r2SCAN shifted to the HSE06 gap run on Zn2InCr3S8 [R-3m, No. 166] finished: calculated absorption onset relative to the band gap = 0.23 eV, energy at which direct absorption first reaches 10 per micrometre = 2.84 eV, direct optical absorption coefficient α at λ = 589 nm = 0.00 per μm, ideal solar conversion efficiency of a 0.5 micron thick PV cell without phonon-assisted absorption = 7.8 %
r2SCAN+rVV10 run on C8H16Cl2N2OPtS [P-1, No. 2] finished: chlorine 3p occupation number per atom = 5.5, centroid of the occupied Cl 3p PDOS (E_VBM = 0) = -2.18 eV